Computed values

Crystal; Symmetry; Method; Remark; Energy of formation [eV/atom]; measured
PtSiS; Pc, monoclinic; r2SCANh; -; -0.9; -
Cs2UO4; I4/mmm; HSE06 hybrid DFT; -; -2.7; formation enthalpy = -461 kcal/mol (298 K)
KHgBi; P-6m2; r2SCAN+rVV10; -; -0.3; -
Li₂MgSb; F-43m, cubic; r2SCAN meta-GGA; -; -0.3; -
ZrGeSi; Fdd2, orthorhombic; RPBE; doubtful: it includes the strain energy of another functional's geometry; -0.5; -
MnF2; Fm-3m; r2SCAN meta-GGA; -; -2.9; MnF2 (P42/mnm): formation enthalpy = -190 kcal/mol (298 K)
Na3Zn2SbO6; C2/m; r2SCAN meta-GGA; -; -1.8; -
Hf2TiC2N; P-3m1; DFT (PBE); -; -1.2; -
KSmS₂; R-3m, rhombohedral; DFT (PBE); -; -1.9; -
Tb₂Ni₃Si₁₀; Cmmm, orthorhombic; r2SCAN meta-GGA; -; -0.5; -
RbKBi₂O₆; C2, monoclinic; r2SCAN meta-GGA; -; -1.2; -
Si₅CGe₄; R3m, rhombohedral; MACE-MPA-0 (machine-learned potential); -; 0.2; -